{"compound": "C21H15N3O", "space_group": "No. 2", "method": "r2SCAN+rVV10", "energy above the convex hull [meV/atom]": 205, "cohesive energy Ec [eV per atom]": 5.37, "mass density [g/cm3]": 1.45}